First-principles data

Crystal & Symmetry & Case & Functional & Remark & Result \\
\hline
BiFe$_{6}$Sc$_{12}$ & Im$\bar{3}$ & - & r2SCAN & - & number of electrons per f.u. not assigned to any atom 0.42 \\
Rh$_{2}$O$_{2}$F$_{3}$ & C2/c & - & HSE06 & - & magnitude of the largest Rh magnetic moment within atomic spheres 0.24 μB; magnitude of the largest O magnetic moment within atomic spheres 0.18 μB \\
W$_{3}$Gd$_{2}$O$_{12}$ & Pbcn & - & r2SCAN+U & the magnetic order is undecided & maximum magnetic moment on an individual atom 6.86 μB; magnetization 0.00 T; ferromagnetic stabilization energy relative to the lowest competing magnetic order 0.0 meV per magnetic atom \\
PbGeO$_{3}$ & Pm$\bar{3}$m & - & r2SCAN & - & electron DOS mass m$_{de}$ 0.18 m0; N$_{c}$ at 300 K 1.8e+18 cm⁻³; hole effective mass m$_{p}$* 0.62 m0; density of states effective mass of holes 2.2 m0; hole effective density of states (Nv) at 300 K 8.3e+19 cm⁻³; energy spacing of the two uppermost valence bands 1.29 eV \\
CsLaSeTe & R3m & - & r2SCAN & - & average volume per atom 40.0 Å^3/atom \\
MnZn$_{2}$Tl$_{3}$F$_{9}$ & P$\bar{3}$m1 & - & r2SCAN+U & - & energy above hull (E$_{hull}$) 0.0 meV atom⁻¹; density 7.45 g cm⁻³; formation energy per atom including spin-orbit coupling -2.396 eV per atom \\
Ti$_{2}$Sr$_{5}$N$_{6}$ & C2/c & antisite Ti on the Sr sublattice, crystallographic site 8f, atomic coordinates (0.16, 0.38, 0.72) & HSE06 & further charges may be stable & charge-state transition level (1+/2+) referenced to the VBM 1.83 eV; charge-state transition level (1+/2+) under the CBM 0.76 eV; charge-state transition level (0/1+) referenced to the VBM 2.35 eV; charge-state transition level (0/1+) under the CBM 0.24 eV \\
CoFeMn$_{2}$C$_{4}$ & I$\bar{4}$ & uniaxial strain ε = -2.4% along [001] & r2SCAN & - & magnetization M 0.22 μB/atom \\
Rh$_{5}$CaSb$_{2}$ & Immm & - & r2SCAN & - & N(E$_{F}$) with SOC 0.78 per eV per atom \\
PdY$_{4}$Ge$_{8}$ & Pmm2 & - & r2SCAN & - & bare Drude plasma energy 4.23 eV; smallest eigenvalue of the unscreened plasma frequency tensor 1.89 eV; lowest plasmon frequency 15.36 eV; plasmonic quality factor −ε$_{1}$/ε$_{2}$ at 633 nm 0.02; opaque-surface solar absorptance α$_{sol}$ 43 %; visible light transmittance of a 10 nm film 27 % \\
LaSiO$_{3}$F & P$\bar{6}$2c & free holes & r2SCAN+SOC & - & absolute Seebeck coefficient S(T = 600 K) at doping level N = 1e+18 cm⁻³ 769 μV K⁻¹; absolute Seebeck coefficient S(T = 600 K) at doping level N = 1e+19 cm⁻³ 570 μV K⁻¹; absolute Seebeck coefficient S(T = 600 K) at doping level N = 1e+20 cm⁻³ 372 μV K⁻¹; absolute Seebeck coefficient S(T = 600 K) at doping level N = 1e+21 cm⁻³ 178 μV K⁻¹ \\
Cu$_{2}$SiTe$_{3}$ & Fdd2 & - & r2SCAN+rVV10 shifted to the HSE06 gap & - & refractive index n (λ → ∞) 3.55; ε$_{inf}$ 12.6; index of refraction at 589 nm 3.45; optical birefringence (λ → ∞) 0.094; birefringence at a wavelength of 589 nm 0.272; direct absorption onset at α = 1 μm⁻¹ 0.95 eV \\